First-principles data

crystal, symmetry, case, theory, Bethe-Salpeter exciton binding energy Eb of the first O 1s absorption peak [eV], X-ray linear dichroism (XLD) at the oxygen K edge [Mb]
bismuth orthoborate, "P2₁/c, #14", "element: O, site: O3", BSE on r²SCAN, -0.1, 2.24